Calculated properties

Within r²SCAN, Ba6PdPtIn in #149 is found to have a modulus of rigidity (G) of 7.4 GPa, an E of 19.6 GPa, a Poisson ratio of 0.32, a mass density of 4.70 g/cm^3, a bulk modulus −V(∂P/∂V) of 17.6 GPa and a universal anisotropy index A^U of 0.58.